Calculated properties

compound; symmetry; case; experiment; functional; remark; result
monoclinic PdAuSn8 intermetallic; P2/c; m/n superlattice, m = 2, n = 2; -; PET-MAD-S 1.6 (machine-learned potential); -; atomic volume 24.9 Å3/atom
monoclinic CCaF; C2/m; -; -; r2SCAN; -; "mean Ca Bader volume 12.1 Å³; mean C Bader volume 17.5 Å³; mean F Bader volume 13.9 Å³"
Sn3SiGe4; Pmm2; at 3 GPa; -; r2SCAN; -; "length of lattice vector a 4.141 Å; unit-cell parameter b 4.176 Å; lattice parameter c 11.86 Å; ρ_calc 5.462 g cm⁻³; average nearest-neighbor distance 2.517 Å; d_min(Si–first shell) 2.441 Å"
BiGa2S4; P4/nnc; N on S's site; -; r2SCAN with HSE06 band edges; -; 300 K emission peak width (FWHM) for capture of a CBM electron by the 0 charge state 0.46 eV
Fm-3m Li2O(111)/R-3 MnTiO3(0001); -; -; -; r2SCAN+rVV10; -; "interface separation energy 1.20 J m-2; shortest interfacial contact distance 1.87 Å; interface dipole potential step ΔV -1.23 eV"
BaCoO2; Cmcm; -; -; r2SCAN; -; softest optical mode frequency at q = 0 (negative if unstable) 72.74 cm⁻¹
tetragonal AgAl3As2Se2; P-4m2; Vac_Se defect; -; r2SCAN with HSE06 band edges; -; "unpaired electron number in the q = +2 state 0.00; unpaired electron number in the q = 0 state 0.00; unpaired electron number in the q = -1 state 1; unpaired electron number in the q = -2 state 0.00"
MgTa2O6; Pbcn; F on O's site, site 8d at 0.08 0.12 0.59; -; r2SCAN with HSE06 band edges; -; "charge-state transition level (+1/0) referenced to the VBM 4.35 eV; charge-state transition level (+1/0) under the CBM 1.41 eV"
rock-salt MgO; -; Ga_Mg-Ga_Mg; -; PBE0; -; "charge-state transition level (+2/0) referenced to the VBM 5.64 eV; charge-state transition level (0/-2) referenced to the VBM 6.34 eV"
monoclinic europium yttrium tantalum oxide Eu2YTaO6; P2_1/c; -; -; HSE06; -; "calculated smallest direct gap 2.12 eV; calculated Eg^SOC 1.82 eV"
Imm2 SrSi6N8(100) on a Pmn2_1 Ag3PS4(100) substrate; -; -; -; r2SCAN+rVV10 with HSE06 band edges; -; "valence band offset (SrSi6N8 relative to Ag3PS4) -0.92 eV; conduction band offset (SrSi6N8 relative to Ag3PS4) 1.23 eV"
trigonal ytterbium aluminum silicide YbAl2Si2; P-3m1; -; -; r2SCAN; -; atomic volume 20.1 Å3/atom
triclinic WMo2 intermetallic; P-1; -; -; r2SCAN; -; "G-modulus 138 GPa; elastic modulus (E) 357 GPa; Poisson's coefficient ν 0.29; ρ_calc 13.2 g cm⁻³; inverse volume compressibility 288 GPa; universal anisotropic index 0.15"
rhombohedral calcium dysprosium uranium oxide Ca2DyUO6; R3; -; -; HSE06; 4f moments left out; magnitude of the largest U magnetic moment within atomic spheres 0.88 μB
P-62m TaN(11-20)/Pm-3m ZrIr3(100); -; -; -; r2SCAN+rVV10; -; shortest interfacial contact distance 2.02 Å
Ge4Se3S; P-1; S on Ge's site, site 2i at 0.24 0.87 0.38; -; DD-RSH-CAM; -; "charge-state transition level (0/-2) referenced to the VBM 0.68 eV; charge-state transition level (0/-2) under the CBM 0.78 eV"
trigonal NiCm6Si2S14; P3; -; -; HSE06; -; "calculated smallest direct gap 2.95 eV; calculated Eg^SOC 2.90 eV"
triclinic Br3Gd2N; P-1; -; -; r2SCAN+rVV10; -; "high-frequency edge of the phonon DOS 646 cm⁻¹; average phonon frequency 174 cm⁻¹; Debye temp. (from avg. phonon frequency) 335 K; largest phonon band gap 173 cm⁻¹; E_ZPE 32.4 meV atom⁻¹; specific isochoric heat capacity cv at T = 298 K 0.241 J/(g K)"
tetragonal yttrium iron silicide YFeSi; P4/nmm; -; -; r2SCAN+rVV10; -; "maximum local magnetic moment 2.75 μB; μ_0M_s 0.64 T; absolute DOS spin polarization at EF 21 %; energy gain of the FM state over the most stable alternative spin configuration 6 meV per magnetic atom"
Sc6PtAs2Se3; C2/m; -; -; r2SCAN; -; "ε″ (interband, 0.5 eV) 57; ε″ (interband, 0.75 eV) 23; ε″ (interband, 1 eV) 15; ε″ (interband, 1.25 eV) 11; ε″ (interband, 1.5 eV) 7.3; ε″ (interband, 2 eV) 6.4"
chalcopyrite AgAlSe2; I-42d; -1% uniaxial strain parallel to [001]; unstrained AgAlSe2 (chalcopyrite, I-42d): refractive index 2.47; HSE03; -; "strong-absorption onset (α = 10 μm⁻¹) 3.604 eV; R at 589 nm 20.51 %; refractive index n (λ = 589 nm) 2.655; extinction coefficient at 589 nm 0.009; refractive index n (λ = 193 nm) 2.368; extinction coefficient at 193 nm 1.480"
trigonal rubidium manganese indium chloride Rb3Mn2InCl9; P-3m1; -; -; HSE06; -; calculated smallest direct gap 0.80 eV
ordered Sn0.5Ge0.5Te2; -; ultrathin sheet; -; r2SCAN; doubtful; average DOS within approximately ±0.2 eV of the Fermi level 0.524 states/eV per atom
RbK2AsO4; I-42m; -; -; r2SCAN; -; "main component Vzz of the EFG tensor at Rb -6.55 ×10²¹ V/m²; (Vxx − Vyy)/Vzz at the Rb site 0.00; absolute value of eQV_zz/h at the rubidium nucleus 21.1 MHz; highest Rb NQR frequency 10.6 MHz; main component Vzz of the EFG tensor at K 4.89 ×10²¹ V/m²; (Vxx − Vyy)/Vzz at the K site 0.00"
Ge(TeO3)2; P21/c; self-trapped hole; -; r2SCAN; -; "polaron stabilization energy 0.50 eV; Et − Ev 1.78 eV; lattice deformation energy 1.28 eV"
monoclinic Rb2S2SeSn2; C2/m; -; -; r2SCAN+rVV10; -; "main component Vzz of the EFG tensor at Rb -3.63 ×10²¹ V/m²; (Vxx − Vyy)/Vzz at the Rb site 0.54; absolute value of eQV_zz/h at the rubidium nucleus 11.7 MHz; highest Rb NQR frequency 6.13 MHz; main component Vzz of the EFG tensor at Sn -7.71 ×10²¹ V/m²; (Vxx − Vyy)/Vzz at the Sn site 0.43"
trigonal Cl7SeZr3; P3m1; -; -; HSE06; -; calculated smallest direct gap 1.37 eV
alpha-NaFeO2-type SrHfN2; R-3m; -; -; r2SCAN+SOC; The undoped crystal's own electrons and holes change the coefficient by 10 μV/K or more up to 10¹⁸ per cm³ at 600 K and up to 10¹⁹ at 900 K, and the second set's often at heavier doping and lower temperature too. Those values, of which some even have their sign reversed, hang on the gap, and on giving electrons and holes the same relaxation time. r2SCAN usually makes a gap too narrow. HSE06 gives these bands a gap of 1.13 eV; "intrinsic Seebeck coefficient at 300 K -385 μV K⁻¹; intrinsic Seebeck coefficient at 600 K -255 μV K⁻¹; intrinsic Seebeck coefficient at 900 K -201 μV K⁻¹"
monoclinic zirconium oxide ZrO2; C2/m; -; -; TPSS; doubtful: it includes the strain energy of another functional's geometry; ΔE (vs. P3121 phase) -231.9 meV atom⁻¹
amorphous Co42Fe38B20; -; -; -; r2SCAN; a learned potential made the glass; "harmonic cV at 500 K 0.488 J/(g K); harmonic cV at 600 K 0.497 J/(g K)"
orthorhombic strontium gallium hydride SrGaH5; Pnma; -; -; r2SCAN; -; "mean net atomic charge of Sr from Bader analysis 1.55 e; mean net atomic charge of Ga from Bader analysis 1.11 e; mean net atomic charge of H from Bader analysis -0.53 e"
tetragonal BMo4Si; P4/mcc; -; -; r2SCAN; -; ρλ along the worst axis 13.8 ×10⁻¹⁶ Ω m²